Simulation summary

| Crystal | Space group | Method | Result |
|---|---|---|---|
| CuBrCl | Cm | r²SCAN+rVV10 | unit-cell volume 139.0 Å³; number of formula units Z 2 |
| Hf2RhCu3 | P4mm, tetragonal | r2SCAN meta-GGA | volume of the unit cell 91.26 Å³; number of formula units Z 1 |
| YZnPb | F-43m | GGA-PBEsol | volume of the conventional unit cell (12 atoms) 293.2 Å³ |
| Ni2SiSe | P-6m2, hexagonal | GGA-PBE | conventional cell volume 56.48 Å³; number of formula units Z 1 |
| NbMo | Cmmm, orthorhombic | GGA-PBEsol | conventional cell volume (Z = 2) 65.12 Å³ |
| HfVO4 | P4/mmm, tetragonal | GGA-PBEsol | unit cell volume (Z = 1) 57.87 Å³ |
| Cu9Al27As18Se17S | Pmm2, orthorhombic | r²SCANh | unit cell volume (Z = 1) 1590 Å³ |
| Zn2Mo3O8 | P63mc, hexagonal | MS2 | volume of the conventional unit cell (Z = 2) 284.4 Å³ |